{"compound": "CaBiO3", "space_group": "R3", "method": "DFT-r2SCAN", "bulk modulus [GPa]": 104}
{"compound": "Ba2Mn2As2O", "space_group": "C2/m", "method": "DFT-r2SCAN", "bulk modulus [GPa]": 54}
{"compound": "Ba3AlHO4", "space_group": "Pnma", "method": "DFT-r2SCAN", "bulk modulus [GPa]": 72}
{"compound": "Ca3Au2AgIn3", "space_group": "P-62m", "method": "PET-OMat-S (machine-learned potential)", "bulk modulus [GPa]": 48}
{"compound": "Sr3PdPt6B2", "space_group": "R-3m", "method": "DFT-r2SCAN", "bulk modulus [GPa]": 132}
{"compound": "Cd2ZnS2Te", "space_group": "P3m1", "method": "DFT-PBEsol", "bulk modulus [GPa]": 54}
{"compound": "Cr2Ni3Rh3", "space_group": "Pmmm", "method": "DFT-r2SCAN", "bulk modulus [GPa]": 202}
{"compound": "BiMnSnO6", "space_group": "Pc", "method": "r2SCAN+U", "bulk modulus [GPa]": 168}